DFT results

* Ag2In3Ga9 [Immm]: DFT (r2SCAN) reflectance (450 nm) 83 %, reflectance (550 nm) 83 %, reflectance (633 nm) 83 %, reflectance (650 nm) 83 %
* Pd$_{13}$Te$_3$ (palladium telluride) [Fd$\bar{3}$m, no. 227]: DFT (r2SCAN) reflectance (450 nm) 46 %, reflectance (550 nm) 53 %, reflectance (633 nm) 59 %, reflectance (650 nm) 59 %